Simulation summary

Calculations on BaLaMnSnO<sub>6</sub> (Cm) with r2SCAN+U yield a mean Mn spin moment together with the spin it induces in its surroundings of 4 Bohr magnetons. Calculations on SrIrO<sub>3</sub> (R-3c) with r²SCAN yield a mean Ir spin moment together with the spin it induces in its surroundings of 0.99 Bohr magnetons. Calculations on NaCrGeSe<sub>3</sub> (P2<sub>1</sub>/m) with r2SCAN+rVV10 yield a mean Cr spin moment together with the spin it induces in its surroundings of 3 Bohr magnetons. Calculations on BaZnIrO5 (C2/c) with r²SCAN (remark: With all its spins parallel, the crystal lies 55 meV per spin above this order in r2SCAN, which is far more than in the model. So its spins don't follow the model, and none of these values can be relied on) yield a mean Ir spin moment together with the spin it induces in its surroundings of 2.69 Bohr magnetons. Calculations on CoMn5O12 (C2/m) with r2SCAN+U+rVV10 yield a mean Co spin moment together with the spin it induces in its surroundings of 1 Bohr magnetons. Calculations on SrRu<sub>2</sub>O<sub>6</sub> (P6<sub>3</sub>/mcm) with r²SCAN yield a mean Ru spin moment together with the spin it induces in its surroundings of 2.45 Bohr magnetons. Calculations on MnCr<sub>2</sub>Se<sub>2</sub>S<sub>2</sub> (F-43m) with r²SCAN yield a mean Cr spin moment together with the spin it induces in its surroundings of 3 Bohr magnetons. Calculations on Cs<sub>5</sub>IrO<sub>6</sub> (C2/m) with r²SCAN yield a mean Ir spin moment together with the spin it induces in its surroundings of 1.98 Bohr magnetons. Calculations on MnCrGeF<sub>6</sub> (Cc) with r2SCAN+U yield a mean Mn spin moment together with the spin it induces in its surroundings of 5 Bohr magnetons and a mean Cr spin moment together with the spin it induces in its surroundings of 4 Bohr magnetons. With r²SCAN, we obtain for KCoO<sub>2</sub> (I-42d) a mean Co spin moment together with the spin it induces in its surroundings of 3.44 Bohr magnetons. With r2SCAN+U, we obtain for rutile nickel difluoride (P4<sub>2</sub>/mnm) a mean Ni spin moment together with the spin it induces in its surroundings of 2 Bohr magnetons. Calculations on RuTl$_{2}$Cl$_{4}$F$_{2}$ (C2/m, no. 12) with r2SCAN+rVV10 yield a mean Ru spin moment together with the spin it induces in its surroundings of 2 Bohr magnetons.